Computed values

[optB88-vdW] O5 Pd2 Y2 in P4₂/m (remark: doubtful: it includes the strain energy of another functional's geometry): E_f = -2.58 eV/atom
[r2SCAN] Al1 As1 O4 in F4̄3m: E_f = -2.15 eV/atom; vs expt.: Al1 As1 O4 (P3121): formation enthalpy -1431.1 kJ/mol (298.15 K)
[r2SCAN] Ir1 Se6 Si1 Sr2 in P2₁: E_f = -1.09 eV/atom
[r2SCANh] Co1 Ge3 La1 in I4mm: E_f = -0.52 eV/atom
[r2SCAN] Ag5 Sn3 in Cmcm: E_f = 0.12 eV/atom
[r2SCAN] Mg1 N2 Sn1 in I4̄2d: E_f = -0.48 eV/atom
[r2SCAN] Cs1 F6 Ir1 Tl1 in P312: E_f = -2.11 eV/atom
[r2SCAN+D3(BJ)] O4 Pt1 Ti1 in P2/m: E_f = -2.00 eV/atom
[r2SCAN+rVV10] Ga3Se4 in P-43m: E_f = -0.55 eV/atom
[r2SCAN+rVV10] Ga4 Sn1 Te7 in Pc: E_f = -0.36 eV/atom
[r2SCAN] Ba1 Fe1 N2 in Cmce: E_f = -0.58 eV/atom
[r2SCAN+U+rVV10] MnH2P3O10·2H2O in P2/c: E_f = -1.83 eV/atom
[HSE06] Ge1 Pt1 Ta1 in P2₁/m: E_f = -0.49 eV/atom
[r2SCAN] F4 K2 O2 U1 in C2/m: E_f = -3.33 eV/atom
[r2SCAN] Se1 Sn3 Zr5 in P6₃/mcm: E_f = -0.89 eV/atom
[r2SCAN+rVV10] As2 Ca1 Hg1 Sr1 in Cmc2₁: E_f = -1.08 eV/atom